Calculated properties

Al14Co3Y2 [P6_3/mmc, #194] by DFT-r2SCAN -> Y 4d orbital occupancy per atom 2.3, occupied Y 4d band center relative to the Fermi level -2.79 eV, Co 3d orbital occupancy per atom 8.1, occupied Co 3d band center relative to the Fermi level -2.18 eV, Al 3p orbital occupancy per atom 2.2, occupied Al 3p band center relative to the Fermi level -4.39 eV
CuLaH4 [P2_1/m, #11] by DFT-r2SCAN -> La 5d orbital occupancy per atom 2.0, occupied La 5d band center relative to the Fermi level -4.72 eV, La 4f orbital occupancy per atom 0.2, occupied La 4f band center relative to the Fermi level -3.12 eV, Cu 3d orbital occupancy per atom 9.7, occupied Cu 3d band center relative to the Fermi level -4.22 eV
CdO [F-43m, #216] by DFT-r2SCAN -> Cd 4d orbital occupancy per atom 9.9, VBM-referenced center of mass of the occupied Cd 4d partial DOS -6.52 eV, O 2p orbital occupancy per atom 5.3, VBM-referenced center of mass of the occupied O 2p partial DOS -1.97 eV
Ir2Ca8Sr [C2/m, #12] by DFT-r2SCAN -> Ir 5d orbital occupancy per atom 8.9, occupied Ir 5d band center relative to the Fermi level -1.91 eV
ReFe3Sr4O12 [Im-3m, #229] by r2SCAN+U -> Fe 3d orbital occupancy per atom 5.7, VBM-referenced center of mass of the occupied Fe 3d partial DOS -5.85 eV, Re 5d orbital occupancy per atom 3.8, VBM-referenced center of mass of the occupied Re 5d partial DOS -7.27 eV, O 2p orbital occupancy per atom 5.1, VBM-referenced center of mass of the occupied O 2p partial DOS -3.44 eV
Ag5Cu3F12 [P-62m] by r2SCAN+U -> Ag 4d orbital occupancy per atom 9.8, occupied Ag 4d band center relative to the Fermi level -1.14 eV, Cu 3d orbital occupancy per atom 9.1, occupied Cu 3d band center relative to the Fermi level -3.61 eV, F 2p orbital occupancy per atom 5.7, occupied F 2p band center relative to the Fermi level -3.90 eV
Cr8CoCu3Se16 [P-4m2, #115] by DFT-r2SCAN -> Se 4p orbital occupancy per atom 4.6, occupied Se 4p band center relative to the Fermi level -3.03 eV
Hf4GaSi3 [Pmm2] by DFT-r2SCAN -> Hf 5d orbital occupancy per atom 3.2, occupied Hf 5d band center relative to the Fermi level -2.40 eV, Ga 4s orbital occupancy per atom 1.0, occupied Ga 4s band center relative to the Fermi level -7.43 eV, Ga 4p orbital occupancy per atom 2.4, occupied Ga 4p band center relative to the Fermi level -3.41 eV
Al2Lu4O9 [P2_1/c, #14] by DFT-r2SCAN -> Lu 5d orbital occupancy per atom 1.2, VBM-referenced center of mass of the occupied Lu 5d partial DOS -2.51 eV, Lu 4f orbital occupancy per atom 14, VBM-referenced center of mass of the occupied Lu 4f partial DOS -1.53 eV, Al 3p orbital occupancy per atom 0.7, VBM-referenced center of mass of the occupied Al 3p partial DOS -3.15 eV
anti-ThCr2Si2-type BiHo2O2 by DFT-r2SCAN -> Ho 5d orbital occupancy per atom 1.4, occupied Ho 5d band center relative to the Fermi level -4.69 eV, Bi 6s orbital occupancy per atom 1.8, occupied Bi 6s band center relative to the Fermi level -10.72 eV, Bi 6p orbital occupancy per atom 3.7, occupied Bi 6p band center relative to the Fermi level -2.10 eV
ordered Ta0.5Nb0.5Se2 [P-6m2, #187] by r2SCAN+rVV10 -> Ta 5d orbital occupancy per atom 3.8, Nb 4d orbital occupancy per atom 4.0, Se 4p orbital occupancy per atom 4.3, occupied Se 4p band center relative to the Fermi level -3.06 eV
ULiBr5 [C2/c, #15] by r2SCAN+U -> U 6d orbital occupancy per atom 2.2, U 5f orbital occupancy per atom 2.8, VBM-referenced center of mass of the occupied U 5f partial DOS -0.73 eV, Br 4p orbital occupancy per atom 5.3, VBM-referenced center of mass of the occupied Br 4p partial DOS -1.75 eV